Computed values

Task: estimate the SevenNet-l3i5 (machine-learned potential) result for TaMo2Si2C5 in P3m1.
Answer: unit cell volume (Z = 1) 120.6 Å³

Q: What does r²SCAN give for Pt2B in Pnnm?
A: The cell volume V (Z = 2) is 78.54 Å³ and the volume per atom is 13.09 Å³.

Task: estimate the PBEsol+D3(BJ) result for gallium phosphide.
Answer: cell volume (Z = 4) 161.0 Å³

Q: What does r²SCAN give for ZrTiIr in Imma?
A: The unit cell volume is 210.3 Å³, the number of atoms in the cell is 12 and the volume per atom is 17.53 Å³.

Q: What does r2SCAN+rVV10 give for LiBr7 in P-1?
A: The volume of the unit cell is 486.9 Å³ and the number of atoms in the cell is 16.

Task: estimate the r2SCAN+rVV10 result for Ga3Al2O6(AsO4) in R-3.
Answer: conventional cell volume (hexagonal axes) 958.1 Å³ and number of formula units Z 6

Q: What does r2SCAN+U+rVV10 give for CoMoTeO6 in P21212?
A: The cell volume is 231.1 Å³, the number of atoms in the cell is 18 and the volume per atom is 12.84 Å³.

Q: What does MACE-MPA-0 (machine-learned potential) give for Mg2SbPO6 in Cmcm?
A: The cell volume (Z = 4) is 504.4 Å³.

Q: What does BLYP give for CaB3O3(OH)5·4H2O in P21/c?
A: The unit-cell volume is 1056 Å³ and the number of atoms in the cell is 116.

Task: estimate the GGA-PBE result for rock-salt germanium monosulfide.
Answer: unit cell volume 160.3 Å³, number of formula units Z 4 and volume per atom 20.04 Å³

Task: estimate the PET-OMAD-S (machine-learned potential) result for CdSnAsP in I212121.
Answer: volume of the unit cell (16 atoms) 423.2 Å³ and volume per atom 26.45 Å³

Task: estimate the r²SCAN result for In2Ga2Sb3As in Pm.
Answer: unit-cell volume 243.0 Å³ and number of formula units Z 1

Q: What does MACE-MPA-0 (machine-learned potential) give for MgAlB4 in P6/mmm?
A: The volume of the unit cell is 52.76 Å³, the number of formula units Z is 1 and the volume per atom is 8.793 Å³.

Q: What does SevenNet-0 (machine-learned potential) give for Ba2AsTaO6 in P4/mmm?
A: The cell volume V is 144.8 Å³ and the number of formula units Z is 1.

Task: estimate the MACE-MPA-0 (machine-learned potential) result for TiSi3O8 in C2.
Answer: unit cell volume (Z = 2) 399.9 Å³ and volume per atom 16.66 Å³

Q: What does r²SCAN give for d-type potassium copper fluoride?
A: The unit cell volume (10 atoms) is 132.7 Å³.

Q: What does GGA-PBEsol give for MgHg2Se3 in Cm?
A: The conventional cell volume (Z = 4) is 670.4 Å³.

Task: estimate the r2SCAN+rVV10 result for K4La3PuS8 in R-3m.
Answer: volume of the conventional unit cell (hexagonal axes, 48 atoms) 1354 Å³

Task: estimate the r2SCAN+U result for Ba4TiRe2O12 in R-3m.
Answer: cell volume V (hexagonal axes) 779.2 Å³, number of atoms in the cell 57 and volume per atom 13.67 Å³

Q: What does r2SCAN+rVV10 give for AlTiNS2 in Pmmn?
A: The unit cell volume (Z = 2) is 178.1 Å³.

Q: What does r²SCAN give for VSi17N24 in Pm?
A: The unit-cell volume is 442.7 Å³ and the number of atoms in the cell is 42.

Task: estimate the optB88-vdW result for HfNbSn in Fmm2.
Answer: unit cell volume 250.7 Å³ and number of formula units Z 4

Q: What does GGA-PBEsol give for Mg3ZnS2Se2 in R3m?
A: The conventional cell volume (hexagonal axes) is 560.9 Å³, the number of formula units Z is 3 and the volume per atom is 23.37 Å³.

Q: What does rev-vdW-DF2 give for 3R-tungsten diselenide?
A: The unit-cell volume (hexagonal axes) is 185.9 Å³ and the number of formula units Z is 3.

Q: What does GGA-PBEsol give for HfZrNiAl in F-43m?
A: The volume of the unit cell is 270.4 Å³, the number of formula units Z is 4 and the volume per atom is 16.90 Å³.

Task: estimate the PET-MAD-S 1.6 (machine-learned potential) result for CdSiBi2 in P3m1.
Answer: unit-cell volume 138.4 Å³ and number of formula units Z 1

Q: What does GGA-PBEsol give for In4GaNAs4 in I-4?
A: The unit cell volume is 479.2 Å³ and the number of formula units Z is 2.

Task: estimate the rev-vdW-DF2 result for VWSe2S2 in P3m1.
Answer: cell volume V (Z = 1) 112.1 Å³

Q: What does GGA-PBEsol give for NaAcTe2 in R-3m?
A: The conventional cell volume (hexagonal axes, Z = 3) is 427.3 Å³ and the volume per atom is 35.61 Å³.

Task: estimate the r2SCAN+rVV10 result for Cd5OS4 in I-4.
Answer: cell volume V (Z = 2) 457.6 Å³ and volume per atom 22.88 Å³

Q: What does r²SCAN give for YAu3Ga in Pnma?
A: The unit cell volume (20 atoms) is 389.4 Å³.

Task: estimate the r²SCAN result for (NH4)3Ta3Cl10 in R-3m.
Answer: unit-cell volume (hexagonal axes) 2925 Å³, number of formula units Z 6 and volume per atom 17.41 Å³